Computed values

We ran r2SCAN on monoclinic ordered Cd₀.₅Zn₀.₅O (space group P2₁, no. 4) and found that its switching barrier upper bound is 105 meV/atom, its polar well depth upper bound is 0.0 meV/atom, its ideal switching field upper bound is 60.9 MV/cm and its non-polar reference's energy above the crystal is 0.0 meV/atom.